ZnO (11-20)/Cu2CdSnTe4 (101) interface by r2SCAN+rVV10 with HSE06 band edges → valence-band edge of the film above that of the substrate -1.60 eV, conduction-band edge of the film above that of the substrate 0.41 eV
CaF2 (110)/Ba2TiO4 (10-1) interface by r2SCAN+rVV10 with HSE06 band edges → valence-band edge of the film above that of the substrate -2.91 eV, conduction-band edge of the film above that of the substrate 0.82 eV
Fd-3m Ge(110) on F-43m SiGe(110), fit 2 by r2SCAN+rVV10 with HSE06 band edges (remark: this method missed its lab check) → valence-band edge of the film above that of the substrate 0.40 eV, conduction-band edge of the film above that of the substrate 0.06 eV
Sc2O3 (110)/B (11-20) interface by r2SCAN+rVV10 with HSE06 band edges → valence-band edge of the film above that of the substrate -4.34 eV, conduction-band edge of the film above that of the substrate -0.709 eV
AgAlS2 (101)/CuInS2 (101) interface, coincidence cell 2 by r2SCAN+rVV10 with HSE06 band edges (remark: this method missed its lab check) → valence-band edge of the film above that of the substrate -0.87 eV, conduction-band edge of the film above that of the substrate 1.14 eV
MgTe (11-20)/cubic HfO2 (110) interface by r2SCAN+rVV10 with HSE06 band edges → valence-band edge of the film above that of the substrate 3.16 eV, conduction-band edge of the film above that of the substrate 0.84 eV
La2Si2O7 (001)/GeSe (100) interface by r2SCAN+rVV10 with HSE06 band edges → valence-band edge of the film above that of the substrate -2.56 eV, conduction-band edge of the film above that of the substrate 3.06 eV
Pbam PbZrO3(001) on Pm-3m KMgH3(110) by r2SCAN+rVV10 with HSE06 band edges → valence-band edge of the film above that of the substrate 0.35 eV, conduction-band edge of the film above that of the substrate 0.27 eV